DFT results

Crystal & Symmetry & Theory & Result \\
\hline
tetragonal MnSn$_4$ & I4/mmm & r2SCAN+rVV10 & unit cell volume (Z = 2) 250.8 Å³ \\
monoclinic MnFeF$_5$ & C2 & r2SCAN+U & unit cell volume (28 atoms) 346.9 Å³; volume per atom 12.39 Å³ \\